| formula | functional | DOS within ~0.2 eV of EF [states/eV per atom] | average electron speed at the Fermi level [10⁵ m/s] |
|---|---|---|---|
| α-TiAu | revPBE | 0.521 | 4.253 |